Within r²SCAN, a dilute Sn dopant in CuTiBaAs2 (space group I-4m2) (remark: it replaces Ba) is found to have an enthalpy of solution at saturation of 0.79 eV and a volume change of the host lattice of 2.9 Å³ per solute atom.
SnVS2Se2 (space group P-3m1) was studied in GGA-PBEsol, where its D(E) averaged from about 0.2 eV below to about 0.2 eV above E_F equals 0.282 states/eV per atom, its spin polarization ratio near the Fermi energy equals 70.73 % and its highest spin magnetic moment among all atomic sites equals 1.119 μB.
The point defect Sb_Ga in ordered GaSb0.25As0.75 (space group P-43m) was studied in r²SCAN+rVV10 with HSE06 band edges (remark: further charges may be stable), where its ε(2+/+) − E_v equals 0.32 eV, its E_c − ε(2+/+) equals 0.51 eV, its ε(+/0) − E_v equals 0.59 eV and its E_c − ε(+/0) equals 0.23 eV.
Zr4MnIr3 (space group I4/mmm) was studied in r²SCAN, where its ħω_p (intraband, unscreened) equals 3.96 eV, its minimum principal-axis bare plasma energy ħω_p,min equals 3.54 eV, its lowest plasmon excitation energy equals 13.92 eV, its plasmonic quality factor −ε_1/ε_2 at 633 nm equals 0.27, its total solar absorptance of an opaque surface equals 39 % and its visible transmittance T_vis at a film thickness of 10 nm equals 28 %.